Calculated properties

- AuEuSb (P63/mmc): HSEsol formation energy -0.99 eV/atom
- GaY4GeN (Cmcm): r2SCAN formation energy -1.07 eV/atom